Computed values

SiCaAlON glass (26.7 at.% Si, 9.8 at.% Ca, 4.5 at.% Al, 37.2 at.% O and 21.8 at.% N) by r²SCAN+rVV10 (remark: a learned potential made the glass) -> mass density (ρ) 2.874 g/cm^3, Young's modulus of elasticity 124.261 GPa, average coordination number of the cations 4.634, mean bond length ⟨d⟩ 1.965 Å, energy of formation ΔEf -2.378 eV/atom